At the DFT (r2SCAN) level, Mg5Ta3N8 (R-3m, no. 166) shows a product of resistivity and electron mean free path along the least favourable axis of 32.4 ×10⁻¹⁶ Ω m².
At the DFT (r2SCAN) level, Ba2IrPt3Sb4 (P-4m2, no. 115) shows a product of resistivity and electron mean free path along the least favourable axis of 79.2 ×10⁻¹⁶ Ω m².
According to DFT (r2SCAN), TaV2P (Cmcm, no. 63) has a product of resistivity and electron mean free path along the least favourable axis of 16.4 ×10⁻¹⁶ Ω m².
At the DFT (r2SCAN) level, PtCu5 (C2/m, no. 12) shows a product of resistivity and electron mean free path along the least favourable axis of 10.6 ×10⁻¹⁶ Ω m².
According to DFT (r2SCAN), La2Ni4InGa (P-3m1, no. 164) has a product of resistivity and electron mean free path along the least favourable axis of 18.3 ×10⁻¹⁶ Ω m².
According to DFT (r2SCAN), Fe3Ni3Pt2 (Pmmm, no. 47) has a product of resistivity and electron mean free path along the least favourable axis of 12.3 ×10⁻¹⁶ Ω m² and a transport spin polarization of 59 %.
According to DFT (r2SCAN), Zn6Ga8Sn (R-3, no. 148) has a product of resistivity and electron mean free path along the least favourable axis of 16.8 ×10⁻¹⁶ Ω m².
At the DFT (r2SCAN) level, Y3RhAg2In3 (P-62m, no. 189) shows a product of resistivity and electron mean free path along the least favourable axis of 32.6 ×10⁻¹⁶ Ω m².